Computed values

DFT (PBE) predicts that GaAlO3 (Pm-3m) has a unit cell volume of 49.70 Å³ and a number of atoms in the cell of 5.